Calculated properties

Experimentally, LuFeO3 (orthoferrite, Pnma) has a saturation moment per atom of 0.0108 μB (in a saturating field, weak ferromagnetic moment of canted antiferromagnet). With DFT-r2SCAN, we obtain for hexagonal LuFeO3 (space group P6_3cm) a net magnetization of 0.00 Bohr magnetons per atom.
With DFT-r2SCAN, we obtain for MoSCl (space group F-43m) a computed Eg^dir of 1.10 eV.